DFT results

DFT (r2SCAN) run on hexagonal TiFe6Ge6 [P6/mmm], dilute P solute (remark: it replaces Ge) finished: enthalpy of solution at saturation = 1.07 eV, misfit volume ΔV = -0.6 Å³ per solute atom